With r²SCAN+rVV10, we obtain for K₂UNpS₆ in P2₁/c a U–S nearest-neighbor distance of 2.54 Å, a Np–S nearest-neighbor distance of 2.65 Å and a K–S nearest-neighbor distance of 3.22 Å.